DFT results

Task: estimate the PET-OMAD-S (machine-learned potential) result for In3Lu3Te2Se4 (space group P1, no. 1).
Answer: unit cell volume (Z = 1) 337.4 Å³ and volume per atom 28.12 Å³

Q: What does r2SCAN+D3(BJ)-ATM give for ScLu2Li3Te6 (space group P-31m, no. 162)?
A: The unit cell volume (12 atoms) is 318.9 Å³.

Q: What does PBE+U give for WMn2Ba3O9 (space group P6_3/mmc, no. 194)?
A: The unit cell volume is 421.8 Å³ and the number of atoms in the cell is 30.

Q: What does r2SCAN+rVV10 give for BaHgTe2 (space group I4/mcm)?
A: The unit cell volume (Z = 4) is 528.2 Å³.

Q: What does PET-OMat-S (machine-learned potential) give for Al3LaMg4 (space group P4/mmm, no. 123)?
A: The unit cell volume is 192.4 Å³ and the number of atoms in the cell is 8.

Q: What does r2SCAN give for GdOF (space group Cmcm, no. 63)?
A: The unit cell volume is 195.2 Å³ and the number of formula units Z is 4.

Task: estimate the PBEsol result for SnCaSe2 (space group R-3m, no. 166).
Answer: unit cell volume (hexagonal axes, Z = 3) 316.3 Å³

Task: estimate the PBEsol result for ZnAgSr2 (space group P4/mmm, no. 123).
Answer: unit cell volume (4 atoms) 113.0 Å³ and volume per atom 28.25 Å³